Calculated properties

r²SCAN predicts that YMgPt₄Al₂ (R3̄m, rhombohedral) (remark: metallic, and in good metals electrons carry most of the heat) has a K/μ of 2.68, a longitudinal speed of sound of 4.23 km s⁻¹, a transverse elastic wave velocity vt of 2.11 km s⁻¹, an average elastic wave velocity vm of 2.37 km s⁻¹, a TD of 274 K and a κL,min of 0.71 W m-1 K-1.
r²SCAN predicts that BaTm₂CuO₅ (Pnma, orthorhombic) has a K/μ of 1.83, a longitudinal speed of sound of 5.32 km s⁻¹, a transverse elastic wave velocity vt of 2.99 km s⁻¹, an average elastic wave velocity vm of 3.33 km s⁻¹, a TD of 420 K and a κL,min of 1.1 W m-1 K-1.
r²SCAN gives Ca3Pd4In2 (C2/m) (remark: metallic, and in good metals electrons carry most of the heat) a K/μ of 2.83, a longitudinal speed of sound of 3.82 km s⁻¹, a transverse elastic wave velocity vt of 1.87 km s⁻¹, an average elastic wave velocity vm of 2.10 km s⁻¹, a TD of 221 K and a κL,min of 0.53 W m-1 K-1.
r²SCAN gives La₃Al₄Si₂ (C2/m, monoclinic) (remark: metallic, and in good metals electrons carry most of the heat) a K/μ of 1.30, a longitudinal speed of sound of 5.82 km s⁻¹, a transverse elastic wave velocity vt of 3.59 km s⁻¹, an average elastic wave velocity vm of 3.96 km s⁻¹, a TD of 409 K and a κL,min of 0.87 W m-1 K-1.
r²SCAN gives Sr2CaGa2 (R-3m) (remark: metallic, and in good metals electrons carry most of the heat) a K/μ of 2.20, a longitudinal speed of sound of 3.50 km s⁻¹, a transverse elastic wave velocity vt of 1.86 km s⁻¹, an average elastic wave velocity vm of 2.08 km s⁻¹, a TD of 198 K and a κL,min of 0.41 W m-1 K-1.
r²SCAN gives yttrium carbodiimide (Y₂(CN₂)₃) (R3̄c, rhombohedral) a K/μ of 3.63, a longitudinal speed of sound of 6.30 km s⁻¹, a transverse elastic wave velocity vt of 2.83 km s⁻¹, an average elastic wave velocity vm of 3.19 km s⁻¹, a TD of 375 K and a κL,min of 1.0 W m-1 K-1.
r2SCAN+U gives barium chromate(V) (Ba₃Cr₂O₈) (Cc, monoclinic) a K/μ of 2.26, a longitudinal speed of sound of 4.89 km s⁻¹, a transverse elastic wave velocity vt of 2.58 km s⁻¹, an average elastic wave velocity vm of 2.88 km s⁻¹, a TD of 343 K and a κL,min of 0.89 W m-1 K-1.
r2SCAN+rVV10 gives C₁₆H₁₂CdN₁₀O₆ (P1̄, triclinic) a K/μ of 2.53, a longitudinal speed of sound of 3.65 km s⁻¹, a transverse elastic wave velocity vt of 1.85 km s⁻¹, an average elastic wave velocity vm of 2.08 km s⁻¹, a TD of 282 K and a κL,min of 0.85 W m-1 K-1.